Computed values

A fluorine dopant on an oxygen site in lithium tantalum oxide (Li7TaO6) (space group R3, #146) (site multiplicity 9, Wyckoff letter b, coordinates 0.05, 0.68, 0.09) was studied in r2SCAN with HSE06 band edges, where its N_unpaired (q = +1) equals 0.00 and its N_unpaired (q = 0) equals 1.

Within r2SCAN+rVV10 with HSE06 band edges, a gallium dopant on a tin site in 4H-S2Sn (space group P6_3mc, #186) is found to have a N_unpaired (q = +1) of 0.00, a N_unpaired (q = 0) of 1 and a N_unpaired (q = -1) of 0.00.

Within r2SCAN with HSE06 band edges, C on Hf's site in HfO2 (space group Pca21) (remark: further charges may be stable) is found to have a N_unpaired (q = -4) of 0.00.

Within r2SCAN with HSE06 band edges, a lanthanum-site vacancy in lanthanum yttrium oxide (La3YO6) (space group R-3, #148) is found to have a N_unpaired (q = +1) of 0.00, a N_unpaired (q = -2) of 1 and a N_unpaired (q = -3) of 0.00.

A carbon dopant on an antimony site in potassium antimonide (KSb) (space group P2_1/c, #14) (4e (0.32, 0.6, 0.29)) was studied in r2SCAN+rVV10 with HSE06 band edges, where its N_unpaired (q = +1) equals 0.00, its N_unpaired (q = 0) equals 1 and its N_unpaired (q = -1) equals 0.00.

A cerium dopant on a gallium site in CuAu-ordered AsGa2P was studied in r2SCAN with HSE06 band edges, where its N_unpaired (q = +1) equals 0.00 and its N_unpaired (q = 0) equals 1.

Within r2SCAN with HSE06 band edges, a palladium dopant on a silicon site in β-N4Si3 is found to have a N_unpaired (q = +1) of 1, a N_unpaired (q = -1) of 1, a N_unpaired (q = -3) of 1 and a N_unpaired (q = -4) of 0.00.

An oxygen-site vacancy in yttrium aluminum oxide (YAlO3) (space group Pnma, #62) (on the 4c site with fractional coordinates (0.48, 0.25, 0.58)) was studied in r2SCAN with HSE06 band edges (remark: further charges may be stable), where its N_unpaired (q = +2) equals 0.00, its N_unpaired (q = +1) equals 1, its N_unpaired (q = 0) equals 0.00, its N_unpaired (q = -1) equals 1 and its N_unpaired (q = -2) equals 2.

Within r2SCAN with HSE06 band edges, a nitrogen dopant on an oxygen site in tilasite (AsCaFMgO4) (site (0.11, 0.22, 0.62), multiplicity 8, Wyckoff letter f) is found to have a N_unpaired (q = +1) of 2, a N_unpaired (q = 0) of 1 and a N_unpaired (q = -1) of 0.00.

Within r2SCAN with HSE06 band edges, a nitrogen dopant on an oxygen site in GeI6K2O18 (space group R-3, #148) (site (0.08, 0.16, 0.1), multiplicity 18, Wyckoff letter f) is found to have a N_unpaired (q = +3) of 0.00, a N_unpaired (q = +2) of 1, a N_unpaired (q = +1) of 0.00, a N_unpaired (q = 0) of 1 and a N_unpaired (q = -1) of 0.00.

Within r2SCAN+rVV10 with HSE06 band edges, Si on N's site in CuC3NH4I (space group P-1) is found to have a N_unpaired (q = +1) of 0.00, a N_unpaired (q = 0) of 1 and a N_unpaired (q = -1) of 0.00.

Bi on Ca's site in CaBi6V4O20 (space group P-1) was studied in r2SCAN with HSE06 band edges (remark: further charges may be stable), where its N_unpaired (q = +1) equals 0.00 and its N_unpaired (q = 0) equals 1.